Computed values

| Compound | Space group | Case | Functional | Remark | Result |
|---|---|---|---|---|---|
| Hf2CuGe | P21/m | - | r2SCAN | - | avg. Im ε_inter for λ from 800 to 2500 nm 28 |
| LaCoB3O7 | Cmme | - | r2SCAN+U | - | site-averaged Co spin moment (incl. induced contributions) 3 μ_B |
| perovskite BiInO3 | Pna21 | In on the Bi site (In(Bi)), under the most favorable growth conditions for the defect | r2SCAN with HSE06 band edges | further charges may be stable | formation energy at the VBM for charge state 0 0.84 eV; formation energy at the VBM for charge state -1 4.17 eV; formation energy at the VBM for charge state -2 7.15 eV |
| Cs2RbWF6 | Fm-3m | - | r2SCAN+D3(BJ) | - | density of states N(E) averaged over approximately EF ± 0.2 eV 1.629 states/eV per atom |